Computed values

- EuGe2-type BaSi2: r²SCAN+SOC unit cell volume (Z = 1) 76.51 Å³, volume per atom 25.50 Å³